First-principles data

At the HSE06+SOC level, the In0.3125Ga0.6875As0.4375P0.125Sb0.4375/Hg0.375Mg0.625Se0.8125Te0.1875 interface on a (110) InAs substrate shows a VBO (first layer − the second layer) of 1.115 eV, a theoretical E_g(first layer) of 0.220 eV and a theoretical E_g(second layer) of 1.528 eV.
At the r2SCAN shifted to the HSE06 gap level, tetragonal Ca11(CN2)2N6 (P4_2/mnm) shows a real part of the refractive index at 589 nm with the electric field perpendicular to c of 2.55 and a refractive index along the c axis at 589 nm of 2.26.
According to MACE-MPA-0+D3(BJ) (machine-learned potential), tetragonal ordered InAs0.25P0.25Sb0.5 (I-4) (under uniaxial strain of +1% in the [001] direction) (remark: without LO-TO splitting) has a highest phonon wavenumber at q = 0 (without LO–TO splitting) of 310 cm⁻¹.
At the DFT (r2SCAN) level, HgCdO2 (C2/m) shows a centre of the most intense infrared absorption band of 595 cm⁻¹, an I_IR of the strongest band of 1075 km/mol, a total infrared absorption intensity of 1778 km/mol and a highest infrared-active longitudinal optical mode frequency of 701 cm⁻¹.
At the r2SCAN+SOC level, electrons in C20H12FeN8Pd (P-1) (remark: The undoped crystal's own electrons and holes change the coefficient by 10 μV/K or more up to 10¹⁸ per cm³ at 900 K, and the second set's often at heavier doping and lower temperature too. Those values hang on the gap, and on giving electrons and holes the same relaxation time. r2SCAN usually makes a gap too narrow; The electrons are so heavy that they may hop rather than move in bands, which the calculation assumes) shows a Seebeck coefficient α for a doping density of 1e+18/cm³ at 600 K of -739 μV/K, a Seebeck coefficient α for a doping density of 1e+19/cm³ at 600 K of -540 μV/K, a Seebeck coefficient α for a doping density of 1e+20/cm³ at 600 K of -340 μV/K and a Seebeck coefficient α for a doping density of 1e+21/cm³ at 600 K of -124 μV/K.
According to DFT (r2SCAN), the hexagonal ordered Ba0.5Sr0.5Ni2Ge(10-11) surface (P-6m2) (terminated by half a plane of Ni, with Ge beneath) has a work function Φ of 3.98 eV.
At the DFT (r2SCAN) level, the random-alloy phase of YBiIr2O7 (Fd-3m) shows an E_f of -1.71 eV atom⁻¹.
According to DFT (r2SCAN), γ-triphosphorus pentanitride (600 K) has a κ_ph of 34 W/m·K, a κ_L (isotopically pure) of 34 W/m·K, a lattice thermal conductivity at a crystallite size of 100 nm of 23 W/m·K, a lattice contribution to the thermal diffusivity of 9.5 mm²/s, a C_V per unit volume of 3.55 MJ/(m³ K) and an anharmonic phonon line width in % of frequency (heat-capacity-weighted average) of 1.2.
At the DFT (r2SCAN) level, tetragonal BaRu4Ge4 (I4/m) shows an average atomic basin volume of barium from Bader analysis of 26.1 Å³, an average atomic basin volume of ruthenium from Bader analysis of 17.8 Å³ and an average atomic basin volume of germanium from Bader analysis of 17.1 Å³.
At the HSE06+SOC level, holes in triclinic PtSi3As2 (P1) shows a (PF/τ)_max (300 K) of 14 ×10¹⁰ W/(m K² s), a (PF/τ)_max (600 K) of 35 ×10¹⁰ W/(m K² s) and a (PF/τ)_max (900 K) of 54 ×10¹⁰ W/(m K² s).
According to r2SCAN+rVV10, tetragonal Ca2BrClF2 (P4mm) has an average phonon frequency of the Ca atoms of 198 cm⁻¹, an average phonon frequency of the Br atoms of 109 cm⁻¹, an average phonon frequency of the Cl atoms of 161 cm⁻¹ and an average phonon frequency of the F atoms of 284 cm⁻¹.
According to DFT (r2SCAN), orthorhombic Sr2MgIn3 (Fmmm) has a DOS at E_F of 0.32 per eV per atom.
At the hybrid DFT (HSE06) level, the Cl_O defect in rhombohedral Li7NbO6 (R3) (site multiplicity 9, Wyckoff letter b, coordinates 0.05, 0.35, 0.93) (remark: The perfect crystal gains by a distortion that a defect or a carrier set off in another calculation, so it is probably unstable at 0 K, and these numbers are for the undistorted form) shows a (+/0) CTL above the VBM of 4.26 eV and a (+/0) CTL below the CBM of 1.10 eV.
According to Meep, on r2SCAN, Ag5Au5Zn2 (C2/m) has an extinction ratio of the wire-grid polariser at a wavelength of 193 nm of 11.7 dB and a TM transmittance of the wire-grid polarizer at 193 nm of 24 %.
According to DFT (r2SCAN), cubic Ba2CaMnO6 (Fm-3m) has a volume per atom of 14.0 A^3/atom.
According to PBEsol+DMFT, the (001) surface of MnAu2Sn6 (Immm) (7.1 Å film) has a maximum PM-phase persistent d-shell moment of 2.696 μ_B and a largest instantaneous d-electron local moment of 3.010 μ_B.